DFT results

[r2SCAN] monoclinic MoO6Y2: cell volume = 918.0 Å³, number of formula units Z = 8
[PBEsol] Mg2Pd3Si (R-3m): cell volume (hexagonal axes, 18 atoms) = 283.7 Å³
[r2SCAN] GaPSi2 (R3m): cell volume (hexagonal axes, 12 atoms) = 242.6 Å³
[PBEsol] AlNb2O8Y (C2): cell volume (24 atoms) = 256.9 Å³, volume per atom = 10.71 Å³
[r2SCAN] As2CaZn2 (P-3m1): cell volume (5 atoms) = 104.1 Å³
[PBEsol] Na2H6SeSO10 (P1): cell volume (Z = 1) = 224.3 Å³
[PBE] CrN (P-6m2): cell volume = 16.16 Å³, number of atoms in the cell = 2
[EAM (force field)] Al7Ti3 (C2/m): cell volume = 332.2 Å³, number of atoms in the cell = 20, volume per atom = 16.61 Å³
[rSCAN] CrPt2 (I4/mmm): cell volume (6 atoms) = 87.36 Å³
[HSE06] Mg2PtZn (P4/mmm): cell volume = 65.44 Å³, number of formula units Z = 1, volume per atom = 16.36 Å³
[r2SCAN] AuCu3-type Pt3Y: cell volume (Z = 1) = 68.86 Å³
[rVV10] Cu2Mg3Rh (P4/mmm): cell volume = 93.69 Å³, number of formula units Z = 1, volume per atom = 15.61 Å³
[PBEsol] P2RuW (Pmn21): cell volume = 109.7 Å³, number of formula units Z = 2
[r2SCAN] GaNaS4Sn (I-4): cell volume = 359.5 Å³, number of formula units Z = 2
[PBEsol] AuZn5 (P-62m): cell volume = 85.78 Å³, number of formula units Z = 1, volume per atom = 14.30 Å³
[PBEsol] Mo3N4V (P63/mmc): cell volume (16 atoms) = 151.7 Å³, volume per atom = 9.482 Å³
[optB88-vdW] Ga2MgSrZn2 (P-3m1): cell volume (6 atoms) = 125.7 Å³
[r2SCAN] C3Ga2Mo4 (P-6m2): cell volume (Z = 1) = 111.7 Å³, volume per atom = 12.41 Å³
[PBE+D3(BJ)] Se3TeW2 (Imm2): cell volume (24 atoms) = 504.4 Å³, volume per atom = 21.02 Å³
[r2SCAN+rVV10] NbS3Tl (Pnma): cell volume = 457.8 Å³, number of atoms in the cell = 20
[HSE06+D3] CIn4Cl6O (R3m): cell volume (hexagonal axes) = 1130 Å³, number of atoms in the cell = 36
[r2SCAN+rVV10] Ag3Al5S9 (Cc): cell volume (Z = 4) = 1444 Å³
[PBEsol] PbTe2Zn (P3m1): cell volume (Z = 3) = 331.6 Å³, volume per atom = 27.63 Å³
[MACE-MPA-0 (machine-learned potential)] BaFeP2Pd (F222): cell volume (Z = 4) = 399.7 Å³